First-principles data

DFT (r2SCAN) run on CaPd2Zn3 [Cmcm] finished: ε2^inter(3 eV) = 7.3, ε2^inter(5 eV) = 5.2
r2SCAN+rVV10 run on La2BiSb4 [P-4m2] finished: ε2^inter(0.5 eV) = 72, ε2^inter(0.75 eV) = 46, ε2^inter(1 eV) = 23, ε2^inter(1.25 eV) = 17, ε2^inter(1.5 eV) = 13, ε2^inter(2 eV) = 16
DFT (r2SCAN) run on La2Cu3Ga4Al [P-4m2] finished: ε2^inter(3 eV) = 12, ε2^inter(5 eV) = 8.9
DFT (r2SCAN) run on SrLa2Pt9 [R-3m] finished: ε2^inter(0.5 eV) = 82, ε2^inter(0.75 eV) = 41, ε2^inter(1 eV) = 31, ε2^inter(1.25 eV) = 33, ε2^inter(1.5 eV) = 35, ε2^inter(2 eV) = 22